Formula & Symmetry & Method & Result \\
\hline
half-Heusler CoHfSb & - & r2SCAN meta-GGA & average on-site force constant of Hf 206 N/m; average on-site force constant of Co 182 N/m; average on-site force constant of Sb 206 N/m \\
W$_2$Ba$_3$O$_9$ & R$\bar{3}$c & r2SCAN meta-GGA & average on-site force constant of Ba 83 N/m; average on-site force constant of W 769 N/m; average on-site force constant of O 221 N/m \\
CdRb$_4$Cl$_6$ & R$\bar{3}$c & r²SCAN+rVV10 & average on-site force constant of Rb 34 N/m; average on-site force constant of Cd 87 N/m; average on-site force constant of Cl 45 N/m \\
AlHoO$_3$ perovskite & - & r2SCAN meta-GGA & average on-site force constant of Ho 257 N/m; average on-site force constant of Al 327 N/m; average on-site force constant of O 237 N/m \\